Computed values

Compound  Symmetry  Theory  Difference 1/ε∞ − 1/ε0 behind the cooling
Li2CdSe2  P3m1  r2SCAN  0.1188